Simulation summary

At the r²SCAN+rVV10 level, KGd$_2$CuS$_4$ (Cmcm, #63) shows a unit-cell volume (32 atoms) of 733.4 Å³.
At the r²SCAN+rVV10 level, SrMgPF (P4/nmm, #129) shows a unit cell volume of 156.4 Å³ and a number of atoms in the cell of 8.
According to hybrid DFT (HSE06), KRbMg$_2$Bi$_2$ (P4mm, #99) has a unit cell volume of 210.2 Å³, a number of formula units Z of 1 and a volume per atom of 35.03 Å³.
At the PET-OMat-S (machine-learned potential) level, RbLiSnCl$_6$ (P312, #149) shows a conventional cell volume of 281.7 Å³ and a number of atoms in the cell of 9.
At the DFT (r2SCAN) level, Ca$_{26}$HgS$_{27}$ (Fm$\bar{3}$m, #225) shows a unit cell volume (216 atoms) of 4977 Å³.
At the SevenNet-l3i5 (machine-learned potential) level, Mn$_4$C (Pm$\bar{3}$m, #221) shows a volume of the conventional unit cell of 53.35 Å³ and a number of formula units Z of 1.
At the r²SCAN+rVV10 level, Bi$_2$Sn$_2$O$_5$ (P2$_1$/c, #14) shows a volume of the unit cell (Z = 8) of 1147 Å³ and a volume per atom of 15.93 Å³.
According to r²SCAN+SOC, CaPd$_3$B (P4mm, #99) has a unit cell volume (5 atoms) of 77.81 Å³ and a volume per atom of 15.56 Å³.